crystal, space group, functional, remark, result
CaTa4O10, #1, r2SCAN, -, magnetic moment 0.00 μB/formula unit
GdRh2, Fd-3m, r²SCANh, -, total spin moment 6.80 μB per formula unit
AcCuIrO5, P-1, r2SCAN, -, total magnetic moment per formula unit 0.00 μB
MnAl2TiO6, #146, r²SCAN+U, -, magnetic moment 0.00 μB/formula unit
Ag4Zn, #198, r2SCAN, -, net magnetic moment 0.00 μB per formula unit
Mn3FeS6, #6, HSE06, -, net moment per formula unit 0.00 μB
Li3Zn3Ti6O16, #4, r²SCAN+U, the magnetic order is undecided, magnetic moment per formula unit 0.00 μB
TmFe2Si2, #139, r2SCAN, 4f moments left out, net magnetic moment 4.97 μB/formula unit